Within r2SCAN, Co2FeGa (Fm-3m) is found to have a distance between the nearest cobalt and iron atoms of 2.46 Å and a distance between the nearest cobalt and gallium atoms of 2.46 Å.
Within r2SCAN, ScYGe (P6̄2m) is found to have a distance between the nearest scandium and germanium atoms of 2.81 Å and a distance between the nearest yttrium and germanium atoms of 3.10 Å.
Within r2SCAN, BaPdCuSb2 (P4/nmm) is found to have a distance between the nearest copper and antimony atoms of 2.71 Å, a distance between the nearest palladium and antimony atoms of 2.71 Å and a distance between the nearest barium and copper atoms of 3.52 Å.
caesium gadolinium sulfate (P3̄) was studied in r2SCAN, where its distance between the nearest sulfur and oxygen atoms equals 1.45 Å, its distance between the nearest gadolinium and oxygen atoms equals 2.28 Å and its distance between the nearest cesium and oxygen atoms equals 3.26 Å.